- alpha-quartz silica, V(Si) center: r²SCAN (remark: the host may rearrange around v_Si(-2); v_Si(-3) may not be converged) transition level above valence band (-2/-3) 4.24 eV
- polar orthorhombic zirconia, Ge(Zr) center: r2SCAN with HSE06 band edges transition level above valence band (+1/0) 0.89 eV, transition level below conduction band (+1/0) 4.61 eV, transition level above valence band (0/-2) 3.81 eV, transition level below conduction band (0/-2) 1.69 eV
- scheelite-type lutetium orthovanadate (I41/a, no. 88), Mg(Lu) center: DD-RSH-CAM transition level above valence band (+1/-1) 1.67 eV, transition level below conduction band (+1/-1) 3.70 eV
- Mg2GaSbN4 (Pmn21), C on N's site, site 4b at 0.25 0.18 0.61: HSE transition level above valence band (0/-1) 1.73 eV, transition level below conduction band (0/-1) 0.91 eV